Computed values

We ran DFT (r2SCAN) on Lu2SrO4 [No. 62] (evaluated at temperature T = 600 K) and found that its κL is 3.1 W/m-K, its kL (no isotope scattering) is 3.1 W/m-K, its lattice contribution to the thermal conductivity with 100 nm grains is 2.5 W/m-K, its lattice thermal diffusivity (D_lat) is 1.1 mm²/s, its volumetric heat capacity at constant volume is 2.84 MJ/(m³ K) and its mode-heat-capacity-weighted average anharmonic linewidth as a percentage of frequency is 5.0.

We ran r2SCAN+rVV10 on As2TeSe6 [C2/m] (at 300 K) (remark: metallic, and in good metals electrons carry most of the heat; the lattice part leaves out scattering by electrons, so may be too high) and found that its κL is 2.5 W/m-K, its kL (no isotope scattering) is 2.5 W/m-K, its lattice contribution to the thermal conductivity with 100 nm grains is 1.9 W/m-K, its lattice thermal diffusivity (D_lat) is 1.5 mm²/s, its volumetric heat capacity at constant volume is 1.65 MJ/(m³ K) and its mode-heat-capacity-weighted average anharmonic linewidth as a percentage of frequency is 4.5.

When CrAg6SiO8 [No. 141] (evaluated at temperature T = 300 K) is calculated with DFT (r2SCAN), the κL is 1.1 W/m-K, the kL (no isotope scattering) is 1.1 W/m-K, the lattice contribution to the thermal conductivity with 100 nm grains is 1.0 W/m-K, the lattice thermal diffusivity (D_lat) is 0.45 mm²/s and the volumetric heat capacity at constant volume is 2.40 MJ/(m³ K).

We ran r2SCAN+U on NiBa2Te4O10Cl2 [No. 2] (evaluated at temperature T = 600 K) and found that its κL is 1.1 W/m-K, its kL (no isotope scattering) is 1.1 W/m-K, its lattice contribution to the thermal conductivity with 100 nm grains is 0.99 W/m-K, its lattice thermal diffusivity (D_lat) is 0.51 mm²/s, its volumetric heat capacity at constant volume is 2.10 MJ/(m³ K) and its mode-heat-capacity-weighted average anharmonic linewidth as a percentage of frequency is 6.9.

When ZrCl3 [C2/m] (at 600 K) is calculated with r2SCAN+rVV10, the κL is 1.1 W/m-K, the kL (no isotope scattering) is 1.1 W/m-K, the lattice contribution to the thermal conductivity with 100 nm grains is 0.93 W/m-K, the lattice thermal diffusivity (D_lat) is 0.68 mm²/s, the volumetric heat capacity at constant volume is 1.60 MJ/(m³ K) and the mode-heat-capacity-weighted average anharmonic linewidth as a percentage of frequency is 5.3.

When TiSrSi2O7 [No. 63] (evaluated at temperature T = 600 K) is calculated with DFT (r2SCAN), the κ_lat (a axis) is 3.0 W/m-K, the κL along b is 1.4 W/m-K and the κL,c is 3.2 W/m-K.

When GeTe2 [I-42d] (at 600 K) is calculated with r2SCAN+rVV10, the κL is 0.63 W/m-K, the kL (no isotope scattering) is 0.64 W/m-K, the lattice contribution to the thermal conductivity with 100 nm grains is 0.57 W/m-K, the lattice thermal diffusivity (D_lat) is 0.52 mm²/s, the volumetric heat capacity at constant volume is 1.21 MJ/(m³ K) and the mode-heat-capacity-weighted average anharmonic linewidth as a percentage of frequency is 3.9.

We ran r2SCAN+U on Fe2CaO4 [No. 63] (evaluated at temperature T = 600 K) and found that its κL is 3.3 W/m-K, its kL (no isotope scattering) is 3.3 W/m-K, its lattice contribution to the thermal conductivity with 100 nm grains is 2.9 W/m-K, its lattice thermal diffusivity (D_lat) is 0.91 mm²/s, its volumetric heat capacity at constant volume is 3.63 MJ/(m³ K) and its mode-heat-capacity-weighted average anharmonic linewidth as a percentage of frequency is 7.2.

When AlInMnTe4 [No. 82] (evaluated at temperature T = 600 K) is calculated with r2SCAN+rVV10, the κL is 1.6 W/m-K, the kL (no isotope scattering) is 1.6 W/m-K, the lattice contribution to the thermal conductivity with 100 nm grains is 1.1 W/m-K, the lattice thermal diffusivity (D_lat) is 1.3 mm²/s, the volumetric heat capacity at constant volume is 1.23 MJ/(m³ K) and the mode-heat-capacity-weighted average anharmonic linewidth as a percentage of frequency is 3.1.

We ran r2SCAN+rVV10 on ordered Mg0.5Zn0.5Se [No. 115] (evaluated at temperature T = 600 K) and found that its κ_lat (a axis) is 6.8 W/m-K, its κL along b is 6.8 W/m-K and its κL,c is 6.1 W/m-K.

When PtNa2Se2 [No. 36] (evaluated at temperature T = 300 K) is calculated with DFT (r2SCAN), the κL is 1.9 W/m-K, the kL (no isotope scattering) is 2.0 W/m-K, the lattice contribution to the thermal conductivity with 100 nm grains is 1.6 W/m-K, the lattice thermal diffusivity (D_lat) is 1.1 mm²/s, the volumetric heat capacity at constant volume is 1.76 MJ/(m³ K) and the mode-heat-capacity-weighted average anharmonic linewidth as a percentage of frequency is 4.1.

We ran r2SCAN+U on MoVAlO6 [No. 102] (evaluated at temperature T = 300 K) and found that its κ_lat (a axis) is 7.1 W/m-K, its κL along b is 7.1 W/m-K and its κL,c is 7.1 W/m-K.